First-principles data

CrVO4-type VInO₄ | r²SCAN | bulk modulus: 88 GPa; vs experiment: bulk modulus = 69 GPa (CrVO4-type)
low-BaSi₂O₅ | r²SCAN | bulk modulus: 58 GPa
ReBi₇Sb₂₄Se₄₈ [No. 8] | r2SCAN+rVV10 | bulk modulus: 28 GPa
CuLaBaTe₃ [No. 62] | r²SCAN | bulk modulus: 34 GPa
Nb₃CuO₈ [No. 14] | r²SCAN | bulk modulus: 141 GPa
ZnK₂Rb₂Sb₂ [No. 166] | r2SCAN+rVV10 | bulk modulus: 14 GPa
GaSbO₄ [No. 109] | r²SCAN | bulk modulus: 214 GPa
AgSbTe [C2/m] | r2SCAN+rVV10 | bulk modulus: 36 GPa